First-principles data

Y2Cu2Au (space group P4/mbm) was studied in r2SCAN meta-GGA, where its unscreened plasma energy of the conduction electrons equals 4.32 eV, its minimum principal-axis bare plasma energy ħω_p,min equals 4.09 eV, its energy of the lowest plasmon mode equals 10.80 eV, its Q$_{LSP}$ (−ε′/ε″) at 633 nm equals 0.66, its solar absorptivity of the opaque material equals 38 % and its visible transmittance T$_{vis}$ at a film thickness of 10 nm equals 41 %. Ba2CuAgP2 (space group P-6m2) was studied in HSE06 hybrid DFT, where its calculated lowest direct bandgap equals 1.03 eV, its calculated fundamental gap including spin–orbit effects equals 0.34 eV and its calculated direct band gap with SOC equals 1.03 eV. P-type conduction in BaScF$_{5}$ (space group C2/c, no. 15) was studied in r2SCAN with spin–orbit coupling (remark: The holes are so heavy that they may hop rather than move in bands, which the calculation assumes), where its thermoelectric power at 900 K and a carrier density of 1e+18 cm⁻³ equals 930 μV/K, its thermoelectric power at 900 K and a carrier density of 1e+19 cm⁻³ equals 732 μV/K, its thermoelectric power at 900 K and a carrier density of 1e+20 cm⁻³ equals 534 μV/K and its thermoelectric power at 900 K and a carrier density of 1e+21 cm⁻³ equals 336 μV/K. Within r2SCAN meta-GGA, CaZn7Sn8As16 (space group I-4) is found to have a shear modulus μ of 28 GPa and a Young's modulus of elasticity of 72 GPa. Within r2SCAN meta-GGA, Yb$_{2}$InGe$_{2}$ (space group P4/mbm, no. 127) is found to have a shear modulus μ of 41.3 GPa, a Young's modulus of elasticity of 101 GPa, a negative ratio of transverse to axial strain of 0.23, a crystallographic density D$_{x}$ of 8.90 g/cm3, a bulk modulus (K) of 62.0 GPa and a universal anisotropy index (5G_V/G$_{R}$ + K$_{V}$/K$_{R}$ − 6) of 0.48. Ba$_{2}$ScVO$_{6}$ (space group Fm$\bar{3}$m, no. 225) was studied in r2SCAN meta-GGA, where its pressure coefficient of the band gap dE_g/dP equals 12.1 meV/GPa, its calculated band gap volume deformation potential equals -1.99 eV, its calculated dE_g^dir/d ln V equals -2.03 eV and its bulk modulus (K) equals 165 GPa. Within r2SCAN meta-GGA, CaCuZnGa$_{2}$ (space group I$\bar{4}$m2, no. 119) is found to have a mean atomic volume of 18 Å3/atom. Within r2SCAN+rVV10, InGaAl2O6 (space group C2/c) is found to have a W$_{ad}$ on Ag(001) (r²SCAN+rVV10) of 0.69 J m-2, an excess energy per unit area of the interface with silver (001) at the r²SCAN+rVV10 level of 1.38 J m-2 and a r2SCAN+rVV10 wetting ratio with Ag(001) of 0.27.